According to PBEsol, orthorhombic Rh-Ru compound Rh2Ru (Immm) has a lowest Γ-point phonon frequency excluding acoustic modes (imaginary reported as negative) of 160.3 cm-1, an α_V/3 (300 K) of 7.239 10⁻⁶/K, a heat-capacity-weighted average of the mode Grüneisen parameters at 300 K of 2.305, a constant-pressure heat capacity at 300 K of 73.11 J/(mol K) and an entropy (298.15 K) of 89.88 J/(mol K).
According to r2SCAN, rock-salt SSn has an energy above the convex hull of 96 meV per atom, a cohesive energy per atom of 3.50 eV/atom, a density of states at the Fermi level of 0.013 per eV per atom, a band value of the electronic specific heat coefficient of 0.06 mJ/(mol K²), a density ρ of 5.10 g/cc and a ΔH_f (incl. SOC) of -0.380 eV/atom. In the lab, SSn (Pnma) shows a cohesive energy of 3.53 eV per atom (heats of formation), a density of 5.08 g/cm³ (288 to 298 K) and a formation enthalpy of -100 kJ/mol (298 K).
According to PBEsol, trigonal calcium cadmium oxide Ca2CdO3 (P-3m1) has an entropy (298.15 K) of 136.92 J/(mol K).
According to r2SCAN+U, cubic magnesium nickel oxide Mg3NiO4 (Pm-3m) has a molar heat capacity at constant volume at 50 K of 5.6 J/(mol K), a molar heat capacity at constant volume at 100 K of 37.6 J/(mol K), a molar heat capacity at constant volume at 200 K of 112.0 J/(mol K), a molar heat capacity at constant volume at 298 K of 150.4 J/(mol K), a molar heat capacity at constant volume at 600 K of 184.8 J/(mol K) and a molar heat capacity at constant volume at 1000 K of 194.4 J/(mol K).
At the r2SCAN level, Ti6VAl5 (P2/m) shows an energy above the convex hull of 17 meV per atom, a cohesive energy per atom of 4.60 eV/atom, a density of states at the Fermi level of 0.57 per eV per atom, a band value of the electronic specific heat coefficient of 16.1 mJ/(mol K²) and a density ρ of 4.05 g/cc.
According to PBEsol, orthorhombic Pt-Pd compound PtPd3 (Cmmm) has a lowest Γ-point phonon frequency excluding acoustic modes (imaginary reported as negative) of 105.5 cm-1, an α_V/3 (300 K) of 9.635 10⁻⁶/K, a heat-capacity-weighted average of the mode Grüneisen parameters at 300 K of 2.307, a constant-pressure heat capacity at 300 K of 102.32 J/(mol K) and an entropy (298.15 K) of 147.16 J/(mol K).
At the r2SCAN level, IrAu2Sn4 (C2/m) shows an energy above the convex hull of 31 meV per atom, a cohesive energy per atom of 4.03 eV/atom, a density of states at the Fermi level of 0.37 per eV per atom, a band value of the electronic specific heat coefficient of 6.09 mJ/(mol K²), a density ρ of 11.08 g/cc and a ΔH_f (incl. SOC) of -0.174 eV/atom.
According to r2SCAN, hexagonal Sc-Ru-Ga compound ScRuGa (P-62m) has an energy above the convex hull of 64 meV per atom, a cohesive energy per atom of 4.99 eV/atom, a density of states at the Fermi level of 0.66 per eV per atom, a band value of the electronic specific heat coefficient of 4.68 mJ/(mol K²) and a density ρ of 7.26 g/cc.
At the PBEsol+DMFT level, monoclinic Ni-Rh-Pd compound Ni7RhPd2 (C2) shows a Sommerfeld parameter γ of 126.3 mJ/(mol K²).
According to r2SCAN, trigonal yttrium rhodium arsenide Y2Rh12As7 (P-3) has an energy above the convex hull of 4 meV per atom, a cohesive energy per atom of 5.22 eV/atom, a density of states at the Fermi level of 0.67 per eV per atom, a band value of the electronic specific heat coefficient of 33.0 mJ/(mol K²) and a density ρ of 9.74 g/cc.
At the r2SCAN level, orthorhombic La-Y-Cu compound La5YCu6 (Immm) shows an energy above the convex hull of 50 meV per atom, a cohesive energy per atom of 4.05 eV/atom, a density of states at the Fermi level of 0.70 per eV per atom, a band value of the electronic specific heat coefficient of 19.8 mJ/(mol K²) and a density ρ of 6.82 g/cc.
At the r2SCAN+U level, cubic lanthanum manganese titanium oxide LaMn3Ti4O12 (Im-3) shows an energy above the convex hull of 31 meV per atom, a density of states at the Fermi level of 0.14 per eV per atom, a band value of the electronic specific heat coefficient of 6.8 mJ/(mol K²) and a density ρ of 5.22 g/cc.